First-principles data

Q: What does r2SCAN give for tetragonal Cu4PdCa2As3 (P-4m2)?
A: The perceptual lightness L* is 75, the a* coordinate in CIELAB color space is -2, the CIELAB b* is 11 and the C* (CIELAB color) is 11.

Q: What does r2SCAN give for trigonal Nb6SnS8 (P-3)?
A: The perceptual lightness L* is 72, the a* coordinate in CIELAB color space is 0.00, the CIELAB b* is 4 and the C* (CIELAB color) is 4.

Task: estimate the r2SCAN result for orthorhombic Al3Ga3Mg2 (Pmmm).
Answer: perceptual lightness L* 94, a* coordinate in CIELAB color space -1, CIELAB b* -1 and C* (CIELAB color) 1

Task: estimate the r2SCAN result for tetragonal AlGa3Co4 (P4/mmm).
Answer: perceptual lightness L* 74, CIELAB b* 5 and C* (CIELAB color) 5

Q: What does r2SCAN give for orthorhombic Au2Ca3Ge (Cmmm)?
A: The perceptual lightness L* is 81, the a* coordinate in CIELAB color space is -2, the CIELAB b* is 11 and the C* (CIELAB color) is 11.

Task: estimate the r2SCAN+rVV10 result for HgSe (P63/m).
Answer: perceptual lightness L* 57, a* coordinate in CIELAB color space 0.00, CIELAB b* -2 and C* (CIELAB color) 2

Task: estimate the r2SCAN result for TiPd5Cu2 (I4/mmm).
Answer: perceptual lightness L* 86, a* coordinate in CIELAB color space 0.00, CIELAB b* 0.00 and C* (CIELAB color) 0.00

Q: What does r2SCAN give for tetragonal Zn4Rh5V (P4/mmm)?
A: The perceptual lightness L* is 78, the a* coordinate in CIELAB color space is 1, the CIELAB b* is 0.00 and the C* (CIELAB color) is 1.

Q: What does r2SCAN give for orthorhombic AlNiSc (Pnma)?
A: The perceptual lightness L* is 80, the a* coordinate in CIELAB color space is -4, the CIELAB b* is 4 and the C* (CIELAB color) is 5.

Q: What does r2SCAN give for tetragonal CuLaSi3 (I4mm)?
A: The perceptual lightness L* is 83, the a* coordinate in CIELAB color space is 0.00, the CIELAB b* is 2 and the C* (CIELAB color) is 2.

Task: estimate the r2SCAN+rVV10 result for SmYbSe3 (Cmcm).
Answer: perceptual lightness L* 55, a* coordinate in CIELAB color space -1, CIELAB b* -1 and C* (CIELAB color) 1

Q: What does r2SCAN give for tetragonal NbTaZr (I4mm)?
A: The perceptual lightness L* is 79, the a* coordinate in CIELAB color space is 3, the CIELAB b* is 7 and the C* (CIELAB color) is 8.

Task: estimate the r2SCAN result for orthorhombic Ru3BaGe6 (Cmcm).
Answer: perceptual lightness L* 72, a* coordinate in CIELAB color space 0.00, CIELAB b* -3 and C* (CIELAB color) 3

Task: estimate the r2SCAN result for TiCoRuSn (F-43m).
Answer: perceptual lightness L* 77, a* coordinate in CIELAB color space -3, CIELAB b* -5 and C* (CIELAB color) 6

Q: What does r2SCAN give for monoclinic YSrBa2O4 (P2/m)?
A: The perceptual lightness L* is 40, the a* coordinate in CIELAB color space is 29, the CIELAB b* is 26 and the C* (CIELAB color) is 39.

Task: estimate the r2SCAN result for monoclinic NbTiMg2N4 (P2/m).
Answer: perceptual lightness L* 60, a* coordinate in CIELAB color space -3, CIELAB b* -12 and C* (CIELAB color) 12

Task: estimate the r2SCAN result for orthorhombic AgMg4Y (Pmma).
Answer: perceptual lightness L* 88, a* coordinate in CIELAB color space 0.00, CIELAB b* 3 and C* (CIELAB color) 3

Q: What does r2SCAN give for orthorhombic Mo6V5Hf (Immm)?
A: The perceptual lightness L* is 82, the a* coordinate in CIELAB color space is -2, the CIELAB b* is 4 and the C* (CIELAB color) is 4.

Q: What does r2SCAN give for La2Cu3Si5 (Ibam)?
A: The perceptual lightness L* is 80, the a* coordinate in CIELAB color space is 0.00, the CIELAB b* is 2 and the C* (CIELAB color) is 2.

Task: estimate the r2SCAN+rVV10 result for orthorhombic Bi3AuBa3 (Imm2).
Answer: perceptual lightness L* 72, a* coordinate in CIELAB color space 2, CIELAB b* 1 and C* (CIELAB color) 2

Q: What does r2SCAN give for tetragonal AuNiLaGe2 (P4/nmm)?
A: The perceptual lightness L* is 75, the a* coordinate in CIELAB color space is -3, the CIELAB b* is 3 and the C* (CIELAB color) is 5.

Task: estimate the r2SCAN result for monoclinic GaNiY2 (P21/m).
Answer: perceptual lightness L* 77, a* coordinate in CIELAB color space -1, CIELAB b* 3 and C* (CIELAB color) 3

Task: estimate the r2SCAN result for YTaRu2 (P4/mmm).
Answer: perceptual lightness L* 77, a* coordinate in CIELAB color space -2, CIELAB b* 0.00 and C* (CIELAB color) 2

Task: estimate the r2SCAN result for orthorhombic FeCr5 (Cmmm).
Answer: perceptual lightness L* 80, a* coordinate in CIELAB color space 0.00, CIELAB b* 1 and C* (CIELAB color) 1